Within r²SCAN, Sr₅V₃O₁₃ (#176) is found to have an αV/3 at room temperature of 11.4 10⁻⁶/K, a mean coefficient of linear thermal expansion from 300 to 1000 K of 12.5 10⁻⁶/K, a coefficient of thermal expansion at room temperature in the full quasiharmonic approximation of 12.2 10⁻⁶/K, a Grüneisen parameter γ at room temperature of 1.17, a (∂P/∂T)_V at room temperature of 2.4 MPa/K and a zero-point volume expansion of 0.69 % of volume.

LiTaO₂ (#194) was studied in r²SCAN, where its αV/3 at room temperature equals 11.1 10⁻⁶/K, its coefficient of thermal expansion at room temperature in the full quasiharmonic approximation equals 11.8 10⁻⁶/K, its Grüneisen parameter γ at room temperature equals 1.61, its (∂P/∂T)_V at room temperature equals 5.3 MPa/K, its zero-point volume expansion equals 1.03 % of volume and its equilibrium volume at room temperature equals 9.63 Å^3/atom.

Within r2SCAN+U, TiNb₃O₆ (#148) is found to have an αV/3 at room temperature of 4.8 10⁻⁶/K, a mean coefficient of linear thermal expansion from 300 to 1000 K of 6.0 10⁻⁶/K, a coefficient of thermal expansion at room temperature in the full quasiharmonic approximation of 4.9 10⁻⁶/K, a Grüneisen parameter γ at room temperature of 0.96, a (∂P/∂T)_V at room temperature of 2.3 MPa/K and a zero-point volume expansion of 0.57 % of volume.

Within r²SCAN, Mg4Ir7As6 (Im-3m) is found to have an αV/3 at room temperature of 10.7 10⁻⁶/K, a mean coefficient of linear thermal expansion from 300 to 1000 K of 11.3 10⁻⁶/K, a coefficient of thermal expansion at room temperature in the full quasiharmonic approximation of 11.5 10⁻⁶/K, an electronic contribution to the thermal expansion coefficient of 0.1 10⁻⁶/K, a Grüneisen parameter γ at room temperature of 2.19 and a (∂P/∂T)_V at room temperature of 5.5 MPa/K.